{"formula": "HfTi", "sg": "Pm-3m", "xc": "PET-OMAD-S (machine-learned potential)", "unit cell volume [Å³]": 37.79, "number of atoms in the cell": 2}
{"formula": "YAgTe2", "sg": "P3m1", "xc": "PET-MAD-S 1.6+D3(BJ) (machine-learned potential)", "unit cell volume [Å³]": 124.5, "number of atoms in the cell": 4}
{"formula": "SnGe6Pb", "sg": "P3m1, no. 156", "xc": "PBEsol", "cell volume V (8 atoms) [Å³]": 208.5}
{"formula": "Lu2ZnS4", "sg": "Fd-3m, no. 227", "xc": "PBEsol+D3(BJ)", "volume of the conventional unit cell [Å³]": 1201, "number of atoms in the cell": 56}
{"formula": "SrGaNpO6", "sg": "P-31c, no. 163", "xc": "r2SCAN", "cell volume (18 atoms) [Å³]": 262.4}
{"formula": "full-Heusler HfPd2Sn", "xc": "BEEF-vdW", "cell volume V (Z = 4) [Å³]": 292.0}
{"formula": "InAl2P2Sb", "sg": "Cm, no. 8", "xc": "PBEsol", "conventional cell volume [Å³]": 591.4, "number of formula units Z": 4}
{"formula": "GaAl2Sb3", "sg": "I-4m2", "xc": "PBEsol", "volume of the unit cell (12 atoms) [Å³]": 349.2}
{"formula": "Pb2CoZnO2Se2", "sg": "P3m1", "xc": "r2SCAN", "remark": "not the ground state", "unit cell volume [Å³]": 164.8, "number of formula units Z": 1}
{"formula": "Cu2AlBO4", "sg": "I-4", "xc": "r2SCAN", "volume of the unit cell (Z = 2) [Å³]": 150.4}
{"formula": "VNb3CN3", "sg": "P3m1, no. 156", "xc": "LDA", "volume of the conventional unit cell [Å³]": 82.06, "number of formula units Z": 1, "volume per atom [Å³]": 10.26}
{"formula": "dimorphite (As4S3)", "xc": "BLYP", "remark": "it relaxed far from the starting structure", "unit cell volume (28 atoms) [Å³]": 3315, "volume per atom [Å³]": 118.4}
{"formula": "rock-salt EuS", "sg": "Fm-3m", "xc": "BLYP", "unit cell volume [Å³]": 214.8, "number of formula units Z": 4}
{"formula": "CdS", "sg": "P63mc, no. 186", "xc": "PBEsol", "volume of the conventional unit cell (32 atoms) [Å³]": 790.4}
{"formula": "La3Sn", "sg": "Pm-3m, no. 221", "xc": "PET-MAD-S 1.6 (machine-learned potential)", "conventional cell volume (Z = 1) [Å³]": 129.3}
{"formula": "KSH", "sg": "P21/m, no. 11", "xc": "r2SCAN+rVV10", "unit cell volume (Z = 2) [Å³]": 134.5}